With PBEsol, we obtain for InGaS₂ (P4/mmm) a conventional cell volume of 78.98 Å³, a number of atoms in the cell of 4 and a volume per atom of 19.74 Å³.
With r2SCAN, we obtain for AgAu₂Zn₂ (P4/mbm) a conventional cell volume of 163.6 Å³, a number of atoms in the cell of 10 and a volume per atom of 16.36 Å³.
Calculations on Rb2ReF6 (P-3m1) with r2SCAN yield a conventional cell volume of 148.4 Å³ and a number of formula units Z of 1.
With r2SCAN, we obtain for Zr₃Co₈Cu (R3m) a conventional cell volume (hexagonal axes) of 480.6 Å³ and a number of atoms in the cell of 36.
With HSE06, we obtain for Mg₂CdSe₃ (Cc) a conventional cell volume (24 atoms) of 651.1 Å³.
Calculations on Cd2GeSiAsP3 (P1) with r2SCAN yield a conventional cell volume of 179.9 Å³ and a number of atoms in the cell of 8.
With rev-vdW-DF2, we obtain for CuSn3O4 (P4mm) a conventional cell volume (8 atoms) of 134.0 Å³.
With PBE, we obtain for VNi₂AlO₆ (R3) a conventional cell volume (hexagonal axes) of 284.2 Å³ and a number of formula units Z of 3.